DFT results

| Crystal | Space group | Method | Remark | Γ-point TO mode frequency [cm-1] | observed |
|---|---|---|---|---|---|
| lithium trivanadate | P2_1/m, No. 11 | HSE06+D3 | the highest polar mode's | 1107 | - |
| KLuW2O8 | C2/c | RPBE | the highest polar mode's | 884 | - |
| B1 barium monoselenide | - | r2SCAN+D4 | - | 109 | zone-centre TO phonon 100 cm⁻¹ |
| thallium monochloride | Pm-3m, No. 221 | AM05 | - | 27.6 | zone-centre TO phonon 63.7 cm⁻¹ (table mostly at 300 K) |